Simulation summary

Q: What does r2SCAN+U give for V(CO3)2 (P2_1/c) (absolute temperature 300 K)?
A: The cubic anharmonicity of the forces at classical thermal amplitudes as a percentage of the harmonic term is 13, the percentage contribution of four-phonon processes to the scattering of heat-carrying phonons is 28 and the percentage contribution of tunneling to thermal conductivity is 11.

Q: What does mBEEF give for Ti2NbIn (Cmcm)?
A: The N(E) within ~0.2 eV of E_F is 0.987 states/eV per atom.

Task: estimate the r2SCAN+rVV10 result for Cd3TeSe2 (Fdd2).
Answer: bulk modulus B 50 GPa

Q: What does r2SCAN give for Ni3Rh3Cu (P63/m)?
A: The EFG tensor eigenvalue V_zz for Cu is -0.14 ×10²¹ V/m², the quadrupole asymmetry parameter for copper is 0.00, the size of the Cu NMR quadrupolar coupling C_Q is 0.732 MHz and the frequency of the uppermost Cu NQR line is 0.366 MHz.

Task: estimate the r2SCAN+U result for K3Cu2MnCl9 (P-3m1).
Answer: ΔE_f -1.50 eV atom⁻¹

Task: estimate the PBEsol result for Li2RaGeSe4 (I-42m) ((001) biaxial strain, ε = -0.8%).
Answer: cell volume per atom 25.8 Å3/atom

Task: estimate the r2SCAN result for LaPdAuSn (P6_3mc).
Answer: free-carrier plasma energy without interband screening 4.43 eV, minimum unscreened plasma energy over polarizations 3.22 eV, lowest-energy plasmon 11.82 eV, α_s (opaque sample) 44 %, VLT (10 nm film) 40 % and spectral width of the hyperbolic regime 0.00 eV

Task: estimate the r2SCAN+U result for Ag3Mn4ZrO12 (Im-3).
Answer: free-carrier plasma frequency 2.51 eV, Fermi velocity v_F (rms) 3.63 ×10⁵ m/s, λ × ρ_0 29.8 ×10⁻¹⁶ Ω m² and degree of spin polarization of the current 100 %

Task: estimate the the study of doping limits (r2SCAN, against HSE06's band edges) result for CaTe2O5 (P2_1/c).
Answer: n-type Fermi-level pinning position below the conduction band edge 1.15 eV and p-type doping limit relative to the valence band maximum 1.37 eV

Task: estimate the r2SCAN result for the Be_Ga–Mg_Ga center in wurtzite GaN (P6_3mc).
Answer: pairing energy (isolated defects minus complex) for (Be_Ga–Mg_Ga) (q = -1) from Be_Ga (q = 0) + Mg_Ga (q = -1) 0.20 eV and pairing energy (isolated defects minus complex) for (Be_Ga–Mg_Ga) (q = -2) from Be_Ga (q = -1) + Mg_Ga (q = -1) -0.44 eV

Q: What does r2SCAN give for CuAu4In4 (I-42m)?
A: The ΔE_f is -0.17 eV atom⁻¹.

Task: estimate the rVV10 result for ScSb2Se2S2Br (C2/m).
Answer: min. optical phonon freq. at Γ (imag. as negative) 46.75 1/cm

Task: estimate the r2SCAN+rVV10 shifted to the HSE06 gap result for C6H6CdCl2N4 (P2_1/c).
Answer: n at 589 nm along the indicatrix axis 23° from the crystallographic c axis 1.63, refractive index for 589 nm light polarised parallel to the b-axis 1.87 and principal refractive index at 589 nm (30° from a) 2.12

Q: What does r2SCAN+rVV10 give for C16H14O4 (Cc)?
A: The C 2p electron count per atom (filled states) is 2.7, the C 2p-band center vs. VBM (occupied states) is -4.92 eV, the H 1s electron count per atom (filled states) is 0.7, the H 1s-band center vs. VBM (occupied states) is -5.69 eV, the O 2p electron count per atom (filled states) is 4.5 and the O 2p-band center vs. VBM (occupied states) is -3.82 eV.

Task: estimate the PET-OMat-S (machine-learned potential) result for Fe2PtCu8 (C2/m).
Answer: bulk modulus B 152 GPa

Task: estimate the r2SCAN result for Ag2Au8Al3 (Cmmm).
Answer: DOS at E_F with SOC 0.30 per eV per atom

Task: estimate the r2SCAN result for Ca2LuSbO6 (R-3).
Answer: modulus of rigidity 81.0 GPa, Young's modulus (Y) 206 GPa, transverse contraction ratio 0.27, volumetric mass density 6.02 g/cm3, bulk modulus under hydrostatic loading 147 GPa and A^U 0.25

Task: estimate the HSE06 result for Cs5Li3Al6TiF30 (Cm).
Answer: theoretical direct gap E_g^dir 6.62 eV

Q: What does r2SCAN+rVV10 give for Ba6IrAu (C2/m)?
A: The cell volume per atom is 49.8 Å3/atom.

Task: estimate the r2SCAN result for Rh2AgZn3 (Cmmm).
Answer: reflectivity (450 nm) 49 %, reflectivity (550 nm) 56 %, reflectivity (633 nm) 57 % and reflectivity (650 nm) 57 %

Q: What does HSE06 give for In2Y6Ga3Si (I4mm)?
A: The ΔE_f is -0.60 eV atom⁻¹.

Task: estimate the r2SCAN with spin–orbit coupling result for LaNi3Pt2 (Cmmm).
Answer: spin contribution to the magnetization 0.21 T

Task: estimate the r2SCAN+U result for Sr7CrTa4V4O24 (P1).
Answer: cell volume per atom 12.3 Å3/atom

Q: What does full matrix elements in PBEsol, on HSE06's bands give for BaSrAuSb (P4/nmm) (carriers: holes)?
A: The μ_h from full matrix elements is 93 cm² V⁻¹ s⁻¹.

Q: What does r2SCAN give for IrNi5Zn4 (P4/mmm)?
A: The ΔE_f is -0.18 eV atom⁻¹.

Task: estimate the r2SCAN+rVV10 result for R-3m NaYS2(0001) on Fm-3m CaS(100), fit 2.
Answer: work of separation 0.401 J m-2, minimum interfacial distance 2.60 Å and interfacial dipole shift -0.950 eV

Q: What does r2SCAN+SOC give for ZrRuSi (Pnma) (+2.4% [001] uniaxial strain)?
A: The N(E) within ~0.4 eV of E_F is 0.464 states/eV per atom.

Task: estimate the r2SCAN+rVV10 with HSE06 band edges result for the point defect H_i in BaAg2SnSeS3 (P1) (optimal growth conditions for forming the defect).
Answer: defect formation energy ΔH_D,q (q = +1, E_F = E_V) 1.39 eV, defect formation energy ΔH_D,q (q = 0, E_F = E_V) 2.01 eV and defect formation energy ΔH_D,q (q = -1, E_F = E_V) 2.12 eV

Q: What does r2SCAN+rVV10 give for KYCl4 (P2/c)?
A: The effective electron mass at 10° to the [10−1] direction is 4.2 m_e, the electron effective mass along b is 5.8 m_e and the effective electron mass at 9° to the [101] direction is 9.0 m_e.

Task: estimate the r2SCAN result for Ba6Sc2W3O18 (R-3m).
Answer: one-dimensional r.m.s. amplitude of vibration of barium atoms at 0 K 0.036 Å, one-dimensional r.m.s. amplitude of vibration of scandium atoms at 0 K 0.039 Å, one-dimensional r.m.s. amplitude of vibration of tungsten atoms at 0 K 0.026 Å and one-dimensional r.m.s. amplitude of vibration of oxygen atoms at 0 K 0.058 Å

Q: What does r2SCAN give for Mg2ZnSe2S (Cmc2_1)?
A: The average QTAIM charge of Mg is 1.66 e, the average QTAIM charge of Zn is 0.92 e, the average QTAIM charge of Se is -1.45 e and the average QTAIM charge of S is -1.33 e.

Task: estimate the r2SCAN with spin–orbit coupling result for holes in chalcopyrite ZnSnP2.
Answer: thermopower at 900 K for a doping level of 1e+18 cm⁻³ 676 μV/K, thermopower at 900 K for a doping level of 1e+19 cm⁻³ 480 μV/K, thermopower at 900 K for a doping level of 1e+20 cm⁻³ 285 μV/K and thermopower at 900 K for a doping level of 1e+21 cm⁻³ 115 μV/K